## Sc2HfAu2 [P-3m1]
PET-MAD-S 1.6 (machine-learned potential) results
cell volume: 109.4 Å³
number of atoms in the cell: 5
volume per atom: 21.89 Å³

## monoclinic Ca₃Ir₂B [C2/c, #15]
MACE-MPA-0 (machine-learned potential) results
cell volume (Z = 4): 529.4 Å³

## tetragonal SrPt₂ZnAl [I4̄m2, #119]
DFT-r2SCAN results
cell volume: 197.3 Å³
number of formula units Z: 2

## monoclinic Cs₂Ir₅O₁₀ [P2₁/m, #11]
DFT-r2SCAN results
cell volume: 583.8 Å³
number of atoms in the cell: 34

## monoclinic K₅PaSe₅ [C2/m, #12]
r2SCAN+rVV10 results
cell volume (Z = 2): 759.7 Å³
volume per atom: 34.53 Å³

## monoclinic CdMnSSe [Cm, #8]
DFT-PBEsol results
cell volume (Z = 2): 193.1 Å³
volume per atom: 24.14 Å³

## orthorhombic Pd₄Ag₃AuZn₂ [Amm2, #38]
DFT-PBEsol results
cell volume (Z = 2): 301.0 Å³

## monoclinic Mn₂MoO₄ [C2/c, #15]
r2SCAN+U+rVV10 results
cell volume (28 atoms): 329.8 Å³
volume per atom: 11.78 Å³

## SnGe [Iba2]
PET-OMAD-S (machine-learned potential) results
cell volume: 414.3 Å³
number of atoms in the cell: 16

## orthorhombic TaNbB₄ [Cmmm, #65]
DFT-r2SCAN results
cell volume: 440.3 Å³
number of formula units Z: 8

## orthorhombic TcCo₃P₂ [Pmc2₁, #26]
r2SCAN+rVV10 results
cell volume: 133.1 Å³
number of formula units Z: 2
volume per atom: 11.09 Å³

## rhombohedral CaLaTi₂O₆ [R32, #155]
DFT-PBEsol results
cell volume (hexagonal axes): 346.9 Å³
number of atoms in the cell: 30

## tetragonal HgF₂ [I4̄2d, #122]
DFT-r2SCAN results
cell volume: 214.8 Å³
number of atoms in the cell: 12

## L21 TiFe₂Ge
SG4 results
cell volume (16 atoms): 186.9 Å³
volume per atom: 11.68 Å³

## BaCdPt2Al [I-4m2]
r2SCAN+D3(BJ)-ATM results
cell volume (10 atoms): 222.4 Å³

## K2SrMgSb2 [Pmc21]
HSEsol results
cell volume (Z = 2): 395.4 Å³